* PtCuF6 [Cc, #9], at 300 K: r²SCAN Λ_median of heat-carrying phonons 13 nm, median speed of heat-carrying phonons 1.9 km s⁻¹, median τph (heat carriers) 6.9 ps